Computed values

Within DFT (r2SCAN), SrLaB12 (P4/mmm) is found to have a Sr 4d PDOS at E_F (states/eV/Sr atom) of 0.10, a La 5d PDOS at E_F (states/eV/La atom) of 0.32, a La 4f PDOS at E_F (states/eV/La atom) of 0.097 and a B 2p PDOS at E_F (states/eV/B atom) of 0.043. monoclinic Se2Ta2Te (P2_1/m) was studied in DFT (r2SCAN), where its Ta 5d PDOS at E_F (states/eV/Ta atom) equals 0.72, its Te 5s PDOS at E_F (states/eV/Te atom) equals 0.004, its Te 5p PDOS at E_F (states/eV/Te atom) equals 0.16 and its Se 4p PDOS at E_F (states/eV/Se atom) equals 0.13.